compound & space group & system & functional & surface electron affinity [eV] \\
\hline
Ca3NiMnO6(02-21) surface & No. 167 & top layer O (out of CaNiO2), then O and Ca, from the bulk band edges & HSE06 & 2.05 \\